DFT results

Compound	Space group	Case	Functional	Remark	Result
Ba3Sn2	#96	-	r2SCAN meta-GGA	-	average Bader volume of Ba 32.8 Å³; average Bader volume of Sn 51.3 Å³
Rb2Cd(CO3)2	R-3m	start: r²SCAN	GW (G0W0@r2SCAN)	-	calculated Eg 6.03 eV
Sr2AuSi3	Fmmm	-	r2SCAN meta-GGA	-	average volume per atom 23.6 Å3/atom
NaAlF4	#63	-	r2SCAN meta-GGA	-	high-frequency dielectric constant ε∞ 1.83; refractive index 1.35; birefringence Δn 0.005; optical reflectivity at photon energies below Eg 0.022; electronic contribution to the polarizability 3.65 Å³ per formula unit; ωLO,max 751 1/cm
ordered Cd0.2Zn0.8S	#156	Zn self-interstitial, in the growth that favours it most	r2SCAN with HSE06 band edges	further charges may be stable	charge-state +2 formation energy (EF at the VB maximum) -0.34 eV; charge-state +1 formation energy (EF at the VB maximum) 1.23 eV; charge-state 0 formation energy (EF at the VB maximum) 3.00 eV
Cs2NaMoBr6	Fm-3m	-	r2SCAN+U+rVV10 shifted to the HSE06 gap	-	direct-transition absorption onset at α = 10 × 10⁴ cm⁻¹ 4.15 eV; 589 nm absorption coefficient due to k-conserving transitions 0.00 per μm; photovoltaic efficiency limit of a 0.5 μm film from direct optical transitions 0.6 %
La4NTeSe2	#63	-	r2SCAN+rVV10	-	total DOS at the Fermi energy calculated with SOC 0.68 per eV per atom
Cs2KNiBr6	#164	-	HSE06 hybrid DFT	-	calculated band gap in one spin channel 3.34 eV
Zr3TaRu4	#166	-	r2SCAN meta-GGA	-	D(EF) 0.47 per eV per atom
ordered NaMg0.5Cd0.5Cl3	#146	-	r2SCAN meta-GGA	-	average net Bader charge per Na atom 0.89 e; average net Bader charge per Mg atom 1.75 e; average net Bader charge per Cd atom 1.25 e; average net Bader charge per Cl atom -0.79 e
C2N2Te3	Pnma	-	HLE17	-	calculated minimum vertical band gap 1.743 eV
Lu2GeO5	#14	at 300 K	r2SCAN meta-GGA	-	lattice thermal conductivity (κl) along [100] 2.9 W/(m K); lattice thermal conductivity along the b axis 3.7 W/(m K); κ_lat (c axis) 3.1 W/(m K)
YFePd6	#123	-	r2SCAN meta-GGA	-	free-carrier plasma energy without interband screening 3.88 eV; minimum principal-axis bare plasma energy ħω_p,min 3.67 eV; first (lowest) plasmon energy 8.64 eV; total solar absorptance of an opaque surface 41 %; luminous transmittance of a 10 nm thick film 21 %; hyperbolic window width 0.00 eV
Ce2NCl3	#72	-	r2SCAN+U	-	number of electrons in occupied 5d states per Ce atom 1.3; band center ε_5d − E_VBM of occupied Ce states -3.48 eV; number of electrons in occupied 4f states per Ce atom 1.2; band center ε_4f − E_VBM of occupied Ce states -0.21 eV; number of electrons in occupied 2p states per N atom 3.9; band center ε_2p − E_VBM of occupied N states -2.05 eV
MgRhSn	P-62m	-	r2SCAN meta-GGA	-	calculated Eg 0.00 eV
Cu2ZnGaTe4	#121	Fe-on-Zn substitution, 1 in 4	HSE06 hybrid DFT	-	total spin moment per cell 4.352 μ_B; maximum local spin moment 3.678 μ_B
aragonite CaCO3	Pnma	Li on Ca's site	r2SCAN with HSE06 band edges	further charges may be stable	ZPL energy for electron capture by the 0 charge state 4.50 eV; relaxation energy for electron capture in charge state 0 1.28 eV; average phonon energy for electron capture in charge state 0 77 meV; configuration-coordinate crossing-point barrier for electron capture by the 0 charge state 2.02 eV; emission maximum assuming radiative electron capture by a center of charge 0 3.22 eV; full width at half maximum of the emission band at room temperature for electron capture at charge 0 0.78 eV
C13H17N3OS	#2	-	r2SCAN+rVV10	-	hole effective mass at 2° from the b axis 1.7 mₑ; effective hole mass along the ab-plane normal 29 mₑ
C3H5BrN2O	#14	-	r2SCAN+rVV10	-	stiffness matrix element C11 18.1 GPa; stiffness matrix element C12 10.6 GPa; stiffness matrix element C13 15.2 GPa; stiffness matrix element C22 21.3 GPa; stiffness matrix element C23 13.7 GPa; stiffness matrix element C33 25.6 GPa
Ba2Sr6Mg	Immm	-	r2SCAN meta-GGA	-	crystal density 2.71 g/cc
HfTaB4	Immm	-	r2SCAN meta-GGA	-	Ta NQCC (absolute value) 734 MHz; highest ν_NQR(Ta) 157 MHz; boron electric field gradient (Vzz) -0.19 ×10²¹ V/m²; (Vxx − Vyy)/Vzz at the B site 0.86; B NQCC (absolute value) 0.189 MHz; highest ν_NQR(B) 0.105 MHz
CaAg2O4	Pbcm	-	r2SCAN meta-GGA	-	density-of-states mass of conduction electrons 2.0 mₑ; conduction-band effective DOS at room temperature 6.9e+19 cm^-3; energy offset of the second conduction band from the first 0.29 eV; effective mass (holes) 3.9 mₑ; mh* (DOS) 4.2 mₑ; effective valence band density of states (300 K) 2.2e+20 cm^-3
Sn2SiC	#156	-	HSE06 hybrid DFT	-	lowest optical-branch frequency at the BZ center (negative for an imaginary mode) 60.48 1/cm
Sr6YAl(BO3)6	#148	Be-on-B substitution	DD-RSH-CAM	-	(0/1+) defect level above the top of the valence band 2.76 eV; (0/1+) defect level below the bottom of the conduction band 6.14 eV; (1-/0) defect level above the top of the valence band 2.94 eV; (1-/0) defect level below the bottom of the conduction band 5.96 eV